Q: What does PBEsol give for tetragonal BiNaFr2H2F4 [I4/mmm]?
A: The unit cell volume is 391.9 Å³, the number of atoms in the cell is 20 and the volume per atom is 19.60 Å³.

Q: What does r2SCAN+rVV10 give for hexagonal HfBaTe2 [P63/mmc]?
A: The unit cell volume (8 atoms) is 245.1 Å³ and the volume per atom is 30.64 Å³.

Task: estimate the PBEsol result for trigonal B6P3BiSb2 [P3m1].
Answer: unit cell volume (Z = 1) 180.3 Å³

Task: estimate the LDA result for tr3-CaSi2.
Answer: unit cell volume (hexagonal axes, Z = 3) 191.9 Å³

Q: What does r2SCAN give for monoclinic TbHoO4H2 [Pm]?
A: The unit cell volume (Z = 1) is 87.84 Å³.

Task: estimate the rev-vdW-DF2 result for trigonal MoWSe3Te [P3m1].
Answer: unit cell volume 130.0 Å³ and number of formula units Z 1

Q: What does r2SCAN give for monoclinic WFeO4 [P2/c]?
A: The unit cell volume is 147.5 Å³ and the number of atoms in the cell is 12.

Task: estimate the r2SCAN result for trigonal CuIr2Mg6 [P-3m1].
Answer: unit cell volume (9 atoms) 148.0 Å³